HSE06+D3 run on In2GeTe [I-42d] finished: highest Γ-point phonon frequency without LO–TO splitting (HSE06) = 259 cm-1